DFT results

HSE06 on a learned potential's paths gives Ag diffusion via vacancies in Ag2CdGeS4 (Pmn2_1, orthorhombic) (ion charge: 1, path: the easiest) a diffusion barrier of 0.58 eV.

r²SCAN with HSE06 band edges predicts that Sn on the Bi site (SnBi) in orthorhombic perovskite bismuth indate (Pna2_1, orthorhombic) has a (+/−) transition level above the valence band of 2.38 eV and a (+/−) transition level below the conduction band of 1.80 eV.

r²SCAN+rVV10 gives Ba2SiS4 (barium orthothiosilicate) (P2_1/m, monoclinic) (temp. 300 K) a median mean free path of heat carriers of 23 nm, a median vg of heat-carrying phonons of 2.0 km/s and a median lifetime of heat-carrying phonons of 9.7 ps.

r²SCAN predicts that Nb7N8 (Fm-3m, cubic) has a bulk modulus B of 291 GPa.